Calculated properties

1. TiMnGaC (P-6m2): PBEsol+DMFT maximum long-time d-shell magnetic moment in the paramagnetic phase 1.095 Bohr magnetons, largest instantaneous d-electron local moment 2.221 Bohr magnetons
2. W2Mo2CrC5 (Pm), Amm2-ordered, unlike-pair fraction 25%: PBEsol+DMFT maximum long-time d-shell magnetic moment in the paramagnetic phase 0.054 Bohr magnetons, largest instantaneous d-electron local moment 1.855 Bohr magnetons, quasiparticle mass enhancement factor m*/mb 1.073
3. Ti3Ag3Au (Cmmm): PBEsol+DMFT maximum long-time d-shell magnetic moment in the paramagnetic phase 0.580 Bohr magnetons, largest instantaneous d-electron local moment 1.763 Bohr magnetons, quasiparticle mass enhancement factor m*/mb 1.505
4. NiAl3 (Pmmm), -2.4% biaxial strain parallel to (010): PBEsol+DMFT maximum long-time d-shell magnetic moment in the paramagnetic phase 0.050 Bohr magnetons, largest instantaneous d-electron local moment 0.973 Bohr magnetons, quasiparticle mass enhancement factor m*/mb 1.096